1. In3AlSb4 (space group Pc): hybrid DFT (HSE06) E − E(I-42m ordering) 3.361 meV atom⁻¹
2. AgCd2AlS4 (space group Aem2, orthorhombic): hybrid DFT (HSE06) E − E(I-42m ordering) 42.34 meV atom⁻¹